{"formula": "Sm-Co-Ga compound Sm2CoGa3", "sg": "Pmm2, No. 25", "xc": "r²SCAN", "theoretical density [g/cm³]": 7.71, "formation energy ΔEcp relative to the most competing phases [meV/atom]": 110, "density of states at the Fermi level [per eV per atom]": 0.71}
{"formula": "Li2IrF6 (dilithium hexafluoroiridate)", "sg": "P-31m, No. 162", "xc": "r²SCAN", "theoretical density [g/cm³]": 5.69, "formation energy ΔEcp relative to the most competing phases [meV/atom]": 8, "cohesive energy per atom [eV per atom]": 4.12}
{"formula": "nickel palladium fluoride (NiPdF6)", "sg": "R-3, No. 148", "xc": "r²SCAN", "theoretical density [g/cm³]": 4.98, "formation energy ΔEcp relative to the most competing phases [meV/atom]": -71, "cohesive energy per atom [eV per atom]": 3.54}
{"formula": "CaAl2Te4", "sg": "I-4", "xc": "r²SCAN", "theoretical density [g/cm³]": 4.15, "formation energy ΔEcp relative to the most competing phases [meV/atom]": 55, "cohesive energy per atom [eV per atom]": 3.52}
{"formula": "MgH2 (magnesium dihydride)", "sg": "R3, No. 146", "xc": "r²SCAN", "theoretical density [g/cm³]": 1.33, "formation energy ΔEcp relative to the most competing phases [meV/atom]": 55, "cohesive energy per atom [eV per atom]": 2.34, "measured": "MgH2 (P42/mnm): cohesive energy 658.3 kJ/mol, or 2.274 eV per atom (298.15 K, atomisation enthalpy at 298 K); MgH2 (tetragonal, P42/mnm): density 1.45 g/cm³ (298 K)"}
{"formula": "cesium molybdenum iodide (Cs3Mo2I9)", "sg": "P-3m1, No. 164", "xc": "r2SCAN+rVV10", "theoretical density [g/cm³]": 5.09, "formation energy ΔEcp relative to the most competing phases [meV/atom]": 52, "cohesive energy per atom [eV per atom]": 2.93}
{"formula": "V3Fe3B2C", "sg": "P-62m", "xc": "GGA-PBE", "theoretical density [g/cm³]": 6.97, "formation energy ΔEcp relative to the most competing phases [meV/atom]": 59, "cohesive energy per atom [eV per atom]": 6.14, "density of states at the Fermi level [per eV per atom]": 0.60}
{"formula": "Ti8O11", "sg": "P1", "xc": "r2SCAN+U", "theoretical density [g/cm³]": 4.47}